DFT results

SevenNet-l3i5 (machine-learned potential) predicts that CoPtPdNi intermetallic (Cmmm, orthorhombic) has a unit cell volume (Z = 4) of 216.2 Å³.